Compound	Space group	Method	Remark	Result
trigonal LiCrF4 (lithium chromium fluoride)	P3, No. 143	r²SCAN+U	-	cell volume V (18 atoms) 188.3 Å³
trigonal Co3Pd2Ge3 (cobalt palladium germanide)	P3m1, No. 156	r²SCAN+rVV10	doubtful	cell volume V (Z = 1) 107.9 Å³
monoclinic Co1 Cs4 I1 O2	C2/c, No. 15	r²SCAN	-	cell volume V (Z = 4) 1065 Å³; volume per atom 33.29 Å³
orthorhombic Cr2RuSb6 (chromium ruthenium antimonide)	Pmn21, No. 31	r²SCAN+rVV10	-	cell volume V 1611 Å³; number of formula units Z 8
monoclinic Al2 As1 Ga2 N3	Pm, No. 6	PBEsol	-	cell volume V 105.9 Å³; number of atoms in the cell 8
Gd2GeCl2	P-3m1	r²SCAN+rVV10	-	cell volume V (5 atoms) 134.1 Å³
Zr3Ir6Fe2Co	C2/m	r²SCAN	doubtful: the cell isn't fully relaxed	cell volume V (Z = 2) 369.3 Å³
cubic gallium niobate	F-43m, No. 216	HSE06	-	cell volume V (Z = 4) 595.7 Å³; volume per atom 24.82 Å³
monoclinic In2GaAlS6 (indium gallium aluminum sulfide)	C2/c, No. 15	PBEsol	-	cell volume V 899.8 Å³; number of atoms in the cell 40
monoclinic TlPb5Cl11 (thallium lead chloride)	C2/m, No. 12	r²SCAN+rVV10	-	cell volume V (34 atoms) 990.4 Å³
monoclinic Br2 Ca2 O2 Zn1	C2/m, No. 12	OFR2	-	cell volume V 265.1 Å³; number of atoms in the cell 14
orthorhombic V3C (vanadium carbide)	Cmcm, No. 63	r²SCAN	-	cell volume V (16 atoms) 171.6 Å³